DFT results

formula & symmetry & case & functional & remark & result \\
\hline
IrTe6Br3 & #167 & - & HSE & - & calculated electronic band gap 1.7 eV \\
β-Al0.25In0.25Ga1.5O3/β-Al1.25In0.5Ga0.25O3 heterojunction on a (−201) β-Ga2O3 substrate & - & - & a dielectric-dependent hybrid+SOC & - & CBM of the second layer relative to the first layer 0.523 eV; calculated bandgap of the first layer 5.051 eV; calculated bandgap of the second layer 5.586 eV \\
FeSnRuO6 & #102 & - & r2SCAN+U & - & Ru quadrupolar coupling magnitude 44.1 MHz; highest nuclear quadrupole resonance frequency of ruthenium 12.9 MHz \\
LiMnF4 & #14 & - & r2SCAN+U & - & saturation magnetic polarisation Js 0.71 T \\
Ni3Sn & #59 & - & r²SCAN & - & worst-axis ρ0λ 13.3 ×10⁻¹⁶ Ω m² \\
Y2Pt4CuP3 & P-4m2 & - & r²SCAN & - & intensity reflection coefficient at 450 nm 40 %; intensity reflection coefficient at 550 nm 43 %; intensity reflection coefficient at 633 nm 44 %; intensity reflection coefficient at 650 nm 44 % \\
RbZnGaBr6 & #149 & on the lattice of RbZnInBr6 & GGA-PBEsol & - & lowest ω_opt(Γ) (< 0 if imaginary) 42.21 1/cm; average ε∞ 3.398; direction-averaged n(0) 1.843; optical anisotropy Δn (ne − no) -0.235 \\
La2Pd3ZnGe4 & #115 & - & r²SCAN & - & ε1 at 633 nm 1.9; ε2 at 633 nm 15 \\
Li2BeI4 & I-42m & - & r2SCAN+rVV10 & - & ab-plane hole mass 2.8 m_0; c-axis hole effective mass 3.5 m_0 \\
CuSnS3 & #148 & - & rVV10 & - & lowest ω_opt(Γ) (< 0 if imaginary) 54.08 1/cm \\
Ag2Au5Al & Pbam & - & r²SCAN & - & 4d orbital population per Ag atom (occupied states) 9.8; occupied Ag 4d band centre relative to EF -4.69 eV; 5d orbital population per Au atom (occupied states) 9.7; occupied Au 5d band centre relative to EF -4.67 eV; 3p orbital population per Al atom (occupied states) 2.5; occupied Al 3p band centre relative to EF -4.49 eV \\
amorphous hafnium lanthanum titanium oxide (Hf0.51La0.37Ti0.12O1.815) & - & - & r2SCAN+rVV10 & a learned potential made the glass & constant-volume specific heat (harmonic approximation, 100 K) 0.142 J/g·K; constant-volume specific heat (harmonic approximation, 150 K) 0.205 J/g·K; constant-volume specific heat (harmonic approximation, 200 K) 0.253 J/g·K; constant-volume specific heat (harmonic approximation, 250 K) 0.287 J/g·K; constant-volume specific heat (harmonic approximation, 300 K) 0.312 J/g·K; constant-volume specific heat (harmonic approximation, 400 K) 0.342 J/g·K \\
YSi3N5 & P212121 & holes & r2SCAN+SOC & - & 900 K Seebeck coefficient when doped to 1e+18 carriers per cubic centimeter 813 uV/K; 900 K Seebeck coefficient when doped to 1e+19 carriers per cubic centimeter 614 uV/K; 900 K Seebeck coefficient when doped to 1e+20 carriers per cubic centimeter 416 uV/K; 900 K Seebeck coefficient when doped to 1e+21 carriers per cubic centimeter 217 uV/K \\
RbCuO2 & #63 & (100) surface, terminated by RbCuO2 over RbCuO2 & r²SCAN & - & surface energy per unit area 0.3 J/m2 \\
Na2SrHfS4 & #10 & - & r2SCAN shifted to the HSE06 gap & - & long-wavelength index of refraction 2.27; ε_inf 5.17; refractive index at a wavelength of 589 nm 2.43; double refraction at long wavelengths 0.171; birefringence Δn at 589 nm 0.227; threshold energy for direct absorption of 1 per micrometer 2.51 eV \\
Ti2InC MAX phase & - & +3.6% biaxial strain in the (10-10) plane, other dimensions held & PET-OMat-S (machine-learned potential) & - & E_strain 32.94 meV per atom; mean in-plane normal stress in the tension-positive convention 8.857 GPa \\
HfTa7Ge8As7Se & #99 & - & r²SCAN & - & bulk elastic modulus 150 GPa \\
LaBiS & P4/nmm & - & r²SCAN & - & phonon energy ħω below which 50% of the resistivity ρ(77 K) arises 12 meV \\
Ru2VCr2N5 & R3m & - & r²SCAN & doubtful & near-Fermi-level density of states (DOS, window half-width ≈ 0.2 eV) 0.568 states/eV per atom; spin polarization near EF -20.58 %; largest atomic spin magnetic moment 2.714 Bohr magnetons \\
ScFeGe & #189 & (10-10) surface, terminated by Sc over Ge & r²SCAN & - & outward shift δz of outer Sc atoms with respect to mid-slab -0.15 Å \\
ZrNbAl & I4/mmm & - & r²SCAN & - & unscreened Drude plasma frequency ħω_p 4.53 eV; minimum principal-axis bare plasma energy ħω_p,min 4.33 eV; position of the lowest plasmon resonance 16.80 eV; absorptance averaged over the solar spectrum in the opaque limit 42 %; visible transmittance T_vis at a film thickness of 10 nm 25 %; hyperbolic bandwidth 0.00 eV \\
chalcopyrite AgAlSe2 & - & - & r²SCAN & - & electron Fröhlich coupling constant 0.400; electron-polaron binding energy Eb 13 meV; conduction-band polaron mass 0.18 m_0; Fröhlich polaron coupling constant for holes 0.884; polaronic binding energy of a hole 28 meV; average LO phonon energy 32 meV \\
Ca3IrO6 & #14 & (001) surface, terminated by O over 2 Ca, from the bulk band edges & r²SCAN & - & surface EA 3.9 eV \\
Bi2O2S & #164 & - & PET-OMat-S+D3(BJ) (machine-learned potential) & - & V/N 18 Å3/atom \\